A15 V3Sb by r2SCAN -> net magnetic moment 0.00 μB/formula unit
Na2 Np1 Sb1 Te4 (P2/m) by r2SCAN+rVV10 -> net magnetic moment 0.00 μB/formula unit
As4 Be1 Pb2 Zn1 (I-4) by r2SCAN -> net magnetic moment 0.00 μB/formula unit
Al3 Co1 O6 (R3) by r2SCAN+U -> net magnetic moment 0.00 μB/formula unit
Cd1 Mg6 Pb3 (P-3m1) by r2SCAN -> net magnetic moment 0.00 μB/formula unit
Ir2 Si2 Sr1 (I4/mmm) by r2SCAN+rVV10 -> net magnetic moment 0.00 μB/formula unit
Co1 Fe2 Pt1 (P4mm) by RPBE (remark: another spin order may be lower) -> net magnetic moment 7.60 μB/formula unit
LaBiFeAuO6 (Pc) by r2SCAN+U -> net magnetic moment 0.00 μB/formula unit
Ag6 Gd1 Zn1 (Fm-3m) by r2SCAN -> net magnetic moment 0.00 μB/formula unit
As5 Ni2 Rh2 (P-6m2) by r2SCAN -> net magnetic moment 0.00 μB/formula unit
rhombohedral Bi2Se3 (R-3m) by r2SCAN+D4 -> net magnetic moment 0.00 μB/formula unit
Hf9Ta7N24 (R3) by r2SCAN -> net magnetic moment 0.00 μB/formula unit
Ge1 Sc2 Y1 (P2_1/c) by r2SCAN (remark: the magnetic order is undecided) -> net magnetic moment 1.3 μB/formula unit
Ir2 N1 V1 (R3m) by r2SCAN -> net magnetic moment 0.00 μB/formula unit
IrMn7 (Fm-3m) by PBEsol (remark: doubtful) -> net magnetic moment 0.00 μB/formula unit
Na2LiGaF6 (R3) by r2SCAN -> net magnetic moment 0.00 μB/formula unit
Co1 Fe2 Ni2 (I4mm) by r2SCAN (remark: another spin order may be lower) -> net magnetic moment 8.55 μB/formula unit
As1 Cu2 O7 V1 (Cm) by r2SCAN -> net magnetic moment 0.00 μB/formula unit
Nb1 Zn4 Zr1 (F-43m) by r2SCAN -> net magnetic moment 0.00 μB/formula unit
Co1 Ga2 La5 (Pbam) by r2SCAN -> net magnetic moment 0.00 μB/formula unit
Hf1 Nb1 O8 V2 (C2/m) by PBE (remark: another spin order may be lower) -> net magnetic moment 3.0 μB/formula unit
Cl4 Cr1 Rb2 (I4/mmm) by HSE06 -> net magnetic moment 4.00 μB/formula unit
Al1 Au2 Hf1 (Fm-3m) by PBEsol -> net magnetic moment 0.00 μB/formula unit
cubic K2PtI6 by PBE -> net magnetic moment 0.00 μB/formula unit